Computed values

SevenNet-l3i5 (machine-learned potential) run on Ta5CrN6 (#162) finished: conventional cell volume (12 atoms) = 127.9 Å³, volume per atom = 10.66 Å³